Tl4N2Br5 (space group C2/m) by r2SCAN+rVV10 → volume 29.2 Å³/atom
Ga3Cu3SiSe8 (space group P-4) by LC-ωPBE → theoretical smallest direct gap 6.894 eV
Sc2TiGa9 (space group P4/mmm) by r2SCAN meta-GGA → colour CIELAB (L*) 85, colour CIELAB (a*) -2, colour CIELAB (b*) 3, colour CIELAB (C*) 3
HgTlNaS2 (space group C2/m) by r2SCAN+rVV10 → volume 26.4 Å³/atom
R-3m RbTbSe2(10-14)/Immm Li2PdO2(001) by r2SCAN+rVV10 with HSE06 band edges (remark: 4f levels left out) → valence offset (film less substrate) 1.09 eV, conduction offset (film less substrate) 0.39 eV
LaxBi1−xInO3 (x = 0.5)/SrSnO3 heterojunction on NdScO3(001) by a dielectric-dependent hybrid with spin–orbit coupling → hole barrier from the first layer into the second 1.387 eV, theoretical first layer's gap 4.018 eV, theoretical second layer's gap 4.411 eV
HfSbSiSe6 (space group P-1) by HSE06+D3 → theoretical band gap 1.39 eV
Zn3CdSe4 (space group P-43m), Zn_i diffusion, ion charge: 2, path: the easiest by r2SCAN on a learned potential's paths → migration barrier 0.80 eV
Sc3B4C (space group C2) by r2SCAN meta-GGA → theoretical band gap 0.00 eV
In2Rb3I5 (space group C2/m) by r2SCAN+rVV10 → band centre from the valence band top (filled shells, I 5p) -1.86 eV
La4ZnAl3 (space group R-3m) by r2SCAN meta-GGA → formation energy -0.37 eV/atom
PuO5N (space group Imm2) by r2SCAN+rVV10 → sizes of spin moments (with spin-orbit coupling, Pu) 2.20 μB
AgCrHfS4 (space group P2/m) by r2SCAN meta-GGA → elastic constant (C11) 129 GPa, elastic constant (C12) 39.1 GPa, elastic constant (C13) 34.1 GPa, elastic constant (C22) 142 GPa, elastic constant (C23) 35.0 GPa, elastic constant (C33) 75.1 GPa
Al2In2ScN5 (space group R3m), R3m atomic arrangement with 10% mixed pairs by r2SCAN meta-GGA → volume 13.3 Å³/atom
columbite-type zinc metavanadate by r2SCAN meta-GGA → electron Frohlich coupling 3.53, electron polaron binding 265 meV, mean longitudinal polar phonon 72 meV
Mo2WNbB4 (space group Amm2) by r2SCAN meta-GGA → unscreened plasma energy of free electrons 5.60 eV, least unscreened plasma energy over polarisations 5.46 eV, plasmonic quality −ε1/ε2 at 633 nm 0.19, sunlight absorbed by an opaque piece 37 %, daylight through a 10 nm film 25 %, width of hyperbolic range 0.00 eV
Cs6K3AlSb4 (space group P63/mmc) by r2SCAN+rVV10 → electron mass (in the ab plane) 0.31 m_e, electron mass (along c) 1.4 m_e
RhPt3 (space group P4/mmm) by SCAN+rVV10 → formation energy -0.04 eV/atom
wurtzite MgTe (space group P63mc), Mg 2p3/2 core level by HSE06 hybrid DFT → binding energy from the valence band top 49.31 eV
SnZr3 (space group Pm-3m) by r2SCAN meta-GGA → permittivity at 633 nm (ε1) -1.5, permittivity at 633 nm (ε2) 13
MoY3O6 (space group R-3), T = 300 K by r2SCAN+U → lattice thermal conductivity (a) 16 W/(m K), lattice thermal conductivity (b) 16 W/(m K), lattice thermal conductivity (c) 14 W/(m K)
In2Ca3P4 (space group Pnnm) by r2SCAN meta-GGA → hole mass (along a) 0.18 m_e, hole mass (along b) 0.76 m_e, hole mass (along c) 0.85 m_e
anticotunnite sodium sulfide, mobile electrons by r2SCAN with spin–orbit coupling → Seebeck coefficient at 300 K (doping 1e+18 per cm³) -333 μV/K, Seebeck coefficient at 300 K (doping 1e+19 per cm³) -151 μV/K, Seebeck coefficient at 300 K (doping 1e+20 per cm³) -42 μV/K
Bi2TmO4Br (space group P4/mmm) by r2SCAN meta-GGA → quadrupole coupling size (O) 3.78 MHz, highest NQR line (O) 1.01 MHz